[r2SCAN] trigonal GeSn6C in P3m1, biaxial ε∥ = +1.2%, (0001) plane: lowest optical phonon at the zone centre (negative if imaginary) = 30.37 cm⁻¹
[r2SCAN+rVV10 with HSE06 band edges] rhombohedral ordered Cd0.8Zn0.2Te in R3m, Zn vacancy: zero phonon line (electron capture at charge -1) = 0.92 eV, relaxation energy (electron capture at charge -1) = 0.35 eV, mean phonon energy (electron capture at charge -1) = 13 meV, lower bound on the Huang Rhys factor (electron capture at charge -1) = 27.2, classical barrier to nonradiative capture (electron capture at charge -1) = 0.22 eV, emission peak if radiative (electron capture at charge -1) = 0.56 eV